{"compound": "MoFeO4", "space_group": "Cc", "method": "r²SCAN+U", "conventional cell volume (24 atoms) [Å³]": 278.2}
{"compound": "alpha-GaGeTe", "method": "r²SCAN+rVV10", "conventional cell volume (hexagonal axes, 18 atoms) [Å³]": 498.2}
{"compound": "wulfenite (MoPbO4)", "space_group": "I41/a", "method": "DFT-r2SCAN", "conventional cell volume [Å³]": 359.0, "number of formula units Z": 4}
{"compound": "Th2GdSb3", "space_group": "P63/mmc", "method": "r²SCAN+rVV10", "conventional cell volume [Å³]": 381.4, "number of atoms in the cell": 12}
{"compound": "PbHgTi5B8", "space_group": "P3m1", "method": "DFT-r2SCAN", "conventional cell volume [Å³]": 166.5, "number of formula units Z": 1, "volume per atom [Å³]": 11.10}
{"compound": "Ga3Fe2", "space_group": "P-3m1", "method": "DFT-PBEsol", "conventional cell volume (Z = 1) [Å³]": 70.78}
{"compound": "Eu3Sb5O12", "space_group": "I-43m", "method": "DFT-r2SCAN", "conventional cell volume (Z = 4) [Å³]": 1298, "volume per atom [Å³]": 16.22}
{"compound": "BaLaPd4As4", "space_group": "C2/m", "method": "SevenNet-l3i5 (machine-learned potential)", "conventional cell volume [Å³]": 419.6, "number of atoms in the cell": 20}